Computed values

Compound & Symmetry & Functional & Np–Cl nearest-neighbor distance [angstrom] & Np–Br nearest-neighbor distance [angstrom] & Cs–Cl nearest-neighbor distance [angstrom] \\
\hline
Cs2NpBr4Cl2 & C2/m & r²SCAN+rVV10 & 2.59 & 2.76 & 3.72 \\